{"compound": "GaCo5La12", "space_group": "No. 12", "method": "r2SCAN meta-GGA", "atomic volume [Å³ per atom]": 27.6}
{"compound": "Ni9NbGe2", "space_group": "No. 123", "method": "r2SCAN meta-GGA", "Ge 4p PDOS per atom integrated over occupied states": 3.1, "centroid of the occupied Ge 4p PDOS (EF = 0) [eV]": -5.13}
{"compound": "CsCl-type thallium bromide", "method": "r²SCAN+D3", "static dielectric constant κ": 42.2, "observed": "static permittivity 29.8 (BCC, 300 K)"}
{"compound": "C4HN5", "space_group": "No. 14", "method": "DD-r²SCANH", "calculated Eg [eV]": 6.90}
{"compound": "zinc silicate", "space_group": "No. 61", "system": "Li_Zn defect", "method": "the study of a defect (r²SCAN, against HSE06's band edges, with one trapped carrier's self-interaction removed)", "formation energy of the defect with the Fermi level at mid-gap, under growth conditions that favour it [eV]": 0.92}
{"compound": "GaAl4Sb5", "space_group": "Imm2", "system": "O on Sb's site, site 4d at 0 0.1 0.75, in the growth that favours it most", "method": "r²SCAN+rVV10 with HSE06 band edges", "remark": "further charges may be stable", "defect formation energy with EF halfway between the VBM and CBM [eV]": 2.94}
{"compound": "SiGe(001) with a MnNi3 overlayer", "method": "r²SCAN with HSE06 band edges", "remark": "this method failed its lab check", "n-type Schottky barrier height [eV]": 0.72, "p-type Schottky barrier height [eV]": 0.31}
{"compound": "CoLaSrO4", "space_group": "No. 107", "method": "r²SCAN+U", "stiffness coefficient c11 [GPa]": 325, "stiffness coefficient c12 [GPa]": 63.5, "stiffness coefficient c13 [GPa]": 97.2, "stiffness coefficient c33 [GPa]": 293, "stiffness coefficient c44 [GPa]": 80.0, "stiffness coefficient c66 [GPa]": 84.1}
{"compound": "Ti6InBi", "space_group": "Pm-3", "method": "PET-MAD-S 1.6 (machine-learned potential)", "ΔEf [eV/atom]": -0.20}
{"compound": "Sm2Co5Ga2", "space_group": "R-3m", "system": "(10-17) surface", "method": "r2SCAN meta-GGA", "surface energy σ [J/m^2]": 1.60}
{"compound": "P6/mmm ZrB2(0001) on P63/mmc GaSe(0001)", "method": "r²SCAN+rVV10", "remark": "this method failed a lab check: work of separation", "ideal work of separation (W_sep) [J/m^2]": 1.71}
{"compound": "MgSr2AsP", "space_group": "No. 36", "method": "HSE06 with spin–orbit coupling", "electrical conductivity per relaxation time σ/τ of the undoped material at 900 K [×10¹⁸ per Ω m s]": 8.6e-05}
{"compound": "melt-quenched amorphous SiCNH (atomic ratio Si:C:N:H = 29:36:9:26, 1.934 g/cm3)", "method": "r²SCAN+rVV10", "remark": "a learned potential made the glass; this method failed its lab check; its conductivities tend to be low", "κ at 300 K in the Allen-Feldman model [W/mK]": 0.682, "300 K thermal diffusivity [mm²/s]": 0.410}
{"compound": "alpha-SnWO4", "system": "+1.5% biaxial strain in the (001) plane", "method": "r2SCAN meta-GGA", "strain energy Es [meV per atom]": 3.038, "mean in-plane normal stress in the tension-positive convention [GPa]": 2.339}
{"compound": "P6/mmm ZrB2(11-20) on I41md NbAs(001), fit 2", "method": "r²SCAN+rVV10", "smallest cross-interface atomic separation [angstrom]": 2.17}
{"compound": "SnCu3", "space_group": "No. 221", "method": "r2SCAN meta-GGA", "interband imaginary permittivity ε″ at 3 eV": 8.1, "interband imaginary permittivity ε″ at 5 eV": 7.4}
{"compound": "Ba3As2P4N8O6", "space_group": "No. 2", "system": "-2.4% uniaxial strain along [001]", "method": "MACE-MPA-0 (machine-learned potential)", "strain energy Es [meV per atom]": 3.657, "applied uniaxial stress (σ > 0 for tension) [GPa]": -3.478}
{"compound": "InGeO3", "space_group": "No. 162", "method": "G₀W₀@r²SCAN (with r²SCAN's spin-orbit coupling added)", "calculated min. direct gap (G0W0, incl. SOC) [eV]": 3.75, "calculated minimum direct gap minus fundamental gap from G0W0 with spin-orbit coupling [eV]": 0.25}
{"compound": "cubic CdSe(110)/Mg2GeO4(110) heterostructure", "method": "r²SCAN+rVV10 with HSE06 band edges", "valence band offset (CdSe relative to Mg2GeO4) [eV]": 1.99, "conduction band offset (CdSe relative to Mg2GeO4) [eV]": -1.87}
{"compound": "EuK2Br4", "space_group": "No. 55", "method": "r²SCAN+rVV10 shifted to the HSE06 gap", "absorption threshold for vertical transitions at α = 1 μm⁻¹ [eV]": 3.58, "calculated excess of the optical onset over the energy gap [eV]": 0.35, "absorption threshold for vertical transitions at α = 10 μm⁻¹ [eV]": 4.28, "direct contribution to the absorption coefficient at 589 nm [per μm]": 0.00, "ideal solar cell efficiency for a 0.5 μm thick absorber with direct absorption only [%]": 1.4}
{"compound": "Ir8V", "space_group": "No. 139", "method": "r2SCAN meta-GGA", "bulk modulus [GPa]": 363}
{"compound": "Sr3Ag2Mg2P4", "space_group": "P-3m1", "method": "HSE06 hybrid DFT", "calculated Eg [eV]": 0.85}
{"compound": "NaRh2O4", "space_group": "Pnma", "method": "r2SCAN meta-GGA", "bulk modulus [GPa]": 176}
{"compound": "Os2Pu", "space_group": "No. 227", "method": "r2SCAN meta-GGA", "Os–Os nearest-neighbor distance [angstrom]": 2.67, "distance between the nearest plutonium and osmium atoms [angstrom]": 3.14}
{"compound": "SnMgGe2O6", "space_group": "No. 146", "system": "2D form, 1 layer", "method": "HISS", "remark": "doubtful", "conduction band minimum below the vacuum level [eV]": 1.79}
{"compound": "SrLa3Ru", "space_group": "Cmmm", "method": "r2SCAN meta-GGA", "distance between the nearest lanthanum and ruthenium atoms [angstrom]": 2.72, "distance between the nearest strontium and lanthanum atoms [angstrom]": 4.03}
{"compound": "SnZnAsP", "space_group": "No. 24", "system": "V_As defect, in the growth that favours it most", "method": "r²SCAN with HSE06 band edges", "remark": "further charges may be stable", "defect formation energy with EF halfway between the VBM and CBM [eV]": 1.23}
{"compound": "Co2Sn3S3", "space_group": "R-3", "method": "r2SCAN meta-GGA", "m*_DOS (electrons) [m₀]": 7.5, "CB effective density of states at 300 K [cm^-3]": 5.2e+20, "energy separation between the two lowest conduction bands [eV]": 0.00, "mh [m₀]": 0.30, "mdh* [m₀]": 0.27, "effective density of states for holes at T = 300 K [cm^-3]": 3.6e+18}
{"compound": "SnNi3", "space_group": "No. 194", "system": "+3% uniaxial strain along [11-20], other dimensions held", "method": "PET-MAD-S 1.6 (machine-learned potential)", "strain energy Es [meV per atom]": 8.157, "applied uniaxial stress (σ > 0 for tension) [GPa]": 6.622}
{"compound": "KCuZnTe2", "space_group": "I-4m2", "method": "r²SCAN+rVV10 with independent particles and HSE06's gap, where absorption reaches 1 per μm", "remark": "by direct transitions alone, 0.47 eV above the indirect gap", "photon energy at α = 1 × 10⁴ cm⁻¹ [eV]": 2.43}
{"compound": "PbAl3B4O12", "space_group": "No. 155", "method": "r2SCAN meta-GGA", "electric field gradient Vzz at Pb [×10²¹ V/m²]": -8.02, "EFG asymmetry (Pb)": 0.00, "electric field gradient Vzz at Al [×10²¹ V/m²]": 0.37, "EFG asymmetry (Al)": 0.18, "Al quadrupolar coupling constant CQ (absolute value) [MHz]": 1.31, "highest pure quadrupole resonance frequency of aluminum [MHz]": 0.390}
{"compound": "SnTa4WO14", "space_group": "Cc", "system": "no spin", "method": "r²SCAN+rVV10", "ρ_calc [g/cc]": 8.41}